Calculated properties

With PBEsol, we obtain for HfZrTi2O8 (P-4m2) a volume of the conventional unit cell of 123.9 Å³, a number of formula units Z of 1 and a volume per atom of 10.32 Å³. With r2SCAN, we obtain for PaCu3 (Pmmn) a volume of the conventional unit cell (Z = 2) of 129.9 Å³. With r2SCAN, we obtain for MoP (P-6m2) a volume of the conventional unit cell (Z = 1) of 28.86 Å³ and a volume per atom of 14.43 Å³. Calculations on In2AlAs2Sb (P3m1) with r2SCAN yield a volume of the conventional unit cell (6 atoms) of 171.9 Å³. Calculations on CaFeO3 (P21/m) with r2SCAN yield a volume of the conventional unit cell of 106.2 Å³, a number of atoms in the cell of 10 and a volume per atom of 10.62 Å³. Calculations on SnTiC2 (R-3m) with PBEsol yield a volume of the conventional unit cell (hexagonal axes) of 139.1 Å³ and a number of formula units Z of 3. Calculations on Sn3GePb2 (Imm2) with PET-MAD-S 1.6 (machine-learned potential) yield a volume of the conventional unit cell of 424.4 Å³ and a number of formula units Z of 2. With LDA, we obtain for Zr3NiIrPdAl3 (P-6) a volume of the conventional unit cell (9 atoms) of 146.3 Å³. Calculations on LiBeP (P4/nmm) with r2SCAN+rVV10 yield a volume of the conventional unit cell (Z = 2) of 77.64 Å³ and a volume per atom of 12.94 Å³. Calculations on CdZn2S2Te (P3m1) with PBEsol yield a volume of the conventional unit cell of 143.2 Å³, a number of formula units Z of 1 and a volume per atom of 23.87 Å³. Calculations on Ti3MoCo2 (P-3m1) with PBEsol yield a volume of the conventional unit cell (Z = 2) of 161.3 Å³. With r2SCAN, we obtain for Cu3TiTa3O11 (C2221) a volume of the conventional unit cell (72 atoms) of 828.0 Å³. Calculations on TaSnS2Se2 (Pm) with r2SCAN+D3(BJ) yield a volume of the conventional unit cell of 142.9 Å³ and a number of formula units Z of 1. Calculations on Ba3Ca (Fm-3m) with r2SCAN yield a volume of the conventional unit cell of 941.6 Å³ and a number of atoms in the cell of 16. Calculations on Ba2Zn2SiIn (P-6m2) with r2SCAN yield a volume of the conventional unit cell of 178.7 Å³ and a number of atoms in the cell of 6. Calculations on Ca2CoRhN2 (Pmmm) with r2SCAN yield a volume of the conventional unit cell of 93.30 Å³ and a number of formula units Z of 1. Calculations on cubic quadruple perovskite CdMn7O12 with r2SCAN yield a volume of the conventional unit cell (Z = 2) of 398.0 Å³. With PET-OMAD-S (machine-learned potential), we obtain for InGa3Sb4 (P-43m) a volume of the conventional unit cell of 240.0 Å³, a number of atoms in the cell of 8 and a volume per atom of 30.00 Å³. With PBEsol, we obtain for NaFeH3 (P63/mmc) a volume of the conventional unit cell (10 atoms) of 99.12 Å³ and a volume per atom of 9.912 Å³. Calculations on MgSnO2 (Amm2) with MACE-MPA-0+D3(BJ) (machine-learned potential) yield a volume of the conventional unit cell (Z = 2) of 108.3 Å³. With PBE+U, we obtain for YBi3Cr4O14 (R-3m) a volume of the conventional unit cell (hexagonal axes, 66 atoms) of 799.3 Å³. Calculations on Fe5Ge2B (I4/mcm) with r2SCAN yield a volume of the conventional unit cell of 363.2 Å³, a number of formula units Z of 4 and a volume per atom of 11.35 Å³. Calculations on rock-salt PbSe (Fm-3m) with r2SCAN+rVV10 yield a volume of the conventional unit cell (8 atoms) of 232.4 Å³. Calculations on Zr2CS2 (P-3m1) with r2SCAN yield a volume of the conventional unit cell (5 atoms) of 95.80 Å³. With HSE06, we obtain for YPd2Al3 (P6/mmm) a volume of the conventional unit cell of 104.9 Å³, a number of formula units Z of 1 and a volume per atom of 17.48 Å³. Calculations on TiZr2Zn3 (P4/mmm) with PET-OMat-S (machine-learned potential) yield a volume of the conventional unit cell of 105.6 Å³ and a number of formula units Z of 1. Calculations on Cu2Au3Zn2 (C2/m) with r2SCAN yield a volume of the conventional unit cell of 212.2 Å³ and a number of formula units Z of 2. With EAM (force field), we obtain for Mg3Zr2TiPd6 (Immm) a volume of the conventional unit cell of 430.0 Å³, a number of formula units Z of 2 and a volume per atom of 17.92 Å³. With rev-vdW-DF2, we obtain for Pb2SBr2 (Cmcm) a volume of the conventional unit cell (Z = 4) of 625.3 Å³. Calculations on SrPbRu2O6 (Amm2) with MACE-MPA-0 (machine-learned potential) yield a volume of the conventional unit cell (20 atoms) of 253.5 Å³. With r2SCAN+rVV10, we obtain for NiPd2Te6 (P-31m) a volume of the conventional unit cell of 215.2 Å³ and a number of atoms in the cell of 9. With PBE+U, we obtain for Tl2MnF6 (F-43m) a volume of the conventional unit cell of 655.2 Å³ and a number of atoms in the cell of 36.